Calculated properties

Q: What does r²SCAN give for Ag4Mo2O9 (space group P-1)?
A: The volume of the conventional unit cell is 393.9 Å³, the number of formula units Z is 2 and the volume per atom is 13.13 Å³.

Q: What does r2SCAN+rVV10 give for monoclinic YBiCo2Se5 (space group P21/m, no. 11)?
A: The unit cell volume (Z = 4) is 903.6 Å³.

Task: estimate the r²SCAN result for tetragonal Ti8CO4 (space group P-4m2, no. 115).
Answer: volume of the conventional unit cell (13 atoms) 149.8 Å³

Task: estimate the TPSS result for Sr2AuAs (space group R-3m).
Answer: conventional cell volume (hexagonal axes) 389.9 Å³ and number of formula units Z 3

Q: What does r²SCAN give for FrKGaAgCl6 (space group F-43m)?
A: The unit cell volume is 1066 Å³ and the number of formula units Z is 4.

Task: estimate the r²SCAN result for cubic Rb2PdH6 (space group Fm-3m, no. 225).
Answer: unit-cell volume 619.6 Å³, number of formula units Z 4 and volume per atom 17.21 Å³

Q: What does r²SCAN give for tetragonal Ba2Sr2SiGe (space group P-4m2, no. 115)?
A: The volume of the conventional unit cell is 241.9 Å³ and the number of formula units Z is 1.

Q: What does LDA give for trigonal CdPb2Hg3S3Se3 (space group P31m, no. 157)?
A: The unit cell volume (12 atoms) is 346.3 Å³.